DFT results

Crystal & Symmetry & Case & Functional & Remark & Result \\
\hline
Pt₇Cu₄ & P1 & - & r2SCAN & - & Fermi-level DOS projected onto Pt 5d orbitals (per eV per Pt atom) 1.27; Fermi-level DOS projected onto Cu 3d orbitals (per eV per Cu atom) 0.33 \\
Ti₄AlC₂P & P6̄m2 & - & r2SCAN & - & enthalpy of formation -0.94 eV per atom \\
a-Sb₄₆Se₅₄ (at.%) & - & - & r2SCAN+rVV10 & a learned potential made the glass & ρ 5.335 g/cm3; tensile modulus 19.219 GPa; average coordination number 2.580; energy of formation -0.153 eV per atom \\
NaLiCdO2 & C2/m & +0.75% biaxial strain in the (001) plane & HSE06 & - & computed band gap Eg 2.43 eV \\
Be₂GeSiP₄ & I4̄ & antimony on the phosphorus site (SbP), 1 in every 16 substituted & HSE06 & doubtful: it includes the strain energy of another functional's geometry & substitution energy E_sub 1.43 eV \\
InTi₃N₂ & P6₃/mmc & - & r2SCAN & - & electric field gradient (EFG) Vzz at indium nuclei -21.5 ×10²¹ V/m²; In quadrupolar asymmetry parameter ηQ 0.00; magnitude of CQ(In) 401 MHz; frequency of the uppermost In NQR line 66.8 MHz; electric field gradient (EFG) Vzz at nitrogen nuclei 0.13 ×10²¹ V/m²; N quadrupolar asymmetry parameter ηQ 0.00 \\
Mg₂Pd₃Sb₂ & R3m & - & r2SCAN & - & Fermi-level DOS projected onto Pd 4d orbitals (per eV per Pd atom) 0.28; Fermi-level DOS projected onto Sb 5s orbitals (per eV per Sb atom) 0.074; Fermi-level DOS projected onto Sb 5p orbitals (per eV per Sb atom) 0.66 \\
Li₂SrCu₂N₂ & I4₁/amd & - & r2SCAN & - & hull distance 2 meV per atom; cohesive energy Ec 3.63 eV per atom; mass density 4.52 g/cm3 \\